LiO2Cl [Cmcm] / r2SCAN+D4 / static dielectric constant: 5.0